First-principles data

osmium diselenide (No. 205) by GGA-PBE → unit cell volume 217.2 Å³, number of atoms in the cell 12
Ni2AuSn (P42/mmc) by MACE-MPA-0 (machine-learned potential) → unit cell volume (16 atoms) 237.7 Å³
CdGaSbTe (No. 160) by optB88-vdW → unit cell volume (hexagonal axes, Z = 3) 399.6 Å³, volume per atom 33.30 Å³
KLiBe₂Sb₂ (No. 164) by r²SCAN → unit cell volume (6 atoms) 132.7 Å³
ordered Ge₀.₇₅Si₀.₂₅ (No. 164) by PET-OMat-S (machine-learned potential) → unit cell volume 183.2 Å³, number of atoms in the cell 8
BaPd2Ga2 (I4/mmm) by r²SCAN → unit cell volume (Z = 2) 221.4 Å³
Na2LiCuS2 (Ibam) by GGA-PBE → unit cell volume (Z = 4) 415.4 Å³
LaPdAu₂ (No. 59) by r²SCAN → unit cell volume 167.1 Å³, number of atoms in the cell 8
Cd₃Zn₄Se₇ (No. 146) by r²SCAN → unit cell volume (hexagonal axes) 1057 Å³, number of formula units Z 3
dipotassium pentaselenide (No. 12) by r²SCAN → unit cell volume (14 atoms) 399.1 Å³
FeCoAl₂ (No. 139) by r²SCAN → unit cell volume (Z = 2) 95.28 Å³, volume per atom 11.91 Å³
YCoNb₂O₈ (No. 13) by PBE+U → unit cell volume (24 atoms) 296.2 Å³, volume per atom 12.34 Å³
rosiaite-type manganese(II) antimonate by HSE → unit cell volume 110.0 Å³, number of formula units Z 1
LaScH₂I₄ (No. 12) by PET-MAD-S 1.6+D3(BJ) (machine-learned potential) → unit cell volume (32 atoms) 853.8 Å³
LiRhNiIn (No. 216) by r2SCAN+rVV10 → unit cell volume 221.4 Å³, number of atoms in the cell 16, volume per atom 13.84 Å³
Hf2Se3Te (Pm) by r2SCAN+D3(BJ) → unit cell volume 161.2 Å³, number of atoms in the cell 6, volume per atom 26.87 Å³
monoclinic perovskite bismuth manganese trioxide (No. 15) by PBE+U → unit cell volume 522.4 Å³, number of atoms in the cell 40
Al₅Zn (No. 51) by HSE → unit cell volume 196.8 Å³, number of formula units Z 2
SrCa₃Pb₆Ga₂ (No. 160) by HSE → unit cell volume (hexagonal axes) 1087 Å³, number of atoms in the cell 36
ScAl5B2N8 (P3m1) by GGA-PBEsol → unit cell volume 156.7 Å³, number of formula units Z 1, volume per atom 9.792 Å³
V7Cr (I4/mmm) by r²SCAN → unit cell volume 207.6 Å³, number of atoms in the cell 16
V2NiAl7 (I4/mmm) by r²SCAN → unit cell volume 558.0 Å³, number of formula units Z 4
SnZnO₂ (No. 160) by GGA-PBE → unit cell volume (hexagonal axes, Z = 3) 195.1 Å³
SrInCrO₄ (No. 62) by r²SCAN → unit cell volume 339.6 Å³, number of atoms in the cell 28, volume per atom 12.13 Å³
diiron nitride (No. 194) by r²SCAN → unit cell volume 59.40 Å³, number of atoms in the cell 6, volume per atom 9.900 Å³
MgHg₃SeTe₃ (No. 160) by GGA-PBEsol → unit cell volume (hexagonal axes) 786.4 Å³, number of formula units Z 3, volume per atom 32.77 Å³
Y₂HfZrZn₁₂ (No. 187) by MACE-MPA-0 (machine-learned potential) → unit cell volume 278.9 Å³, number of atoms in the cell 16
SrLaInSn (No. 216) by PET-OMat-S (machine-learned potential) → unit cell volume 510.5 Å³, number of atoms in the cell 16
CrNiSi (Pnma) by r²SCAN → unit cell volume (12 atoms) 147.5 Å³, volume per atom 12.29 Å³
Ba₂LaC₁₀O₃ (No. 14) by r²SCAN → unit cell volume 916.5 Å³, number of atoms in the cell 64, volume per atom 14.32 Å³
CoCrN₂ (No. 115) by GGA-PBEsol → unit cell volume 38.24 Å³, number of formula units Z 1
Sr2MgRuO6 (I4/m) by GGA-PBE → unit cell volume 249.0 Å³, number of formula units Z 2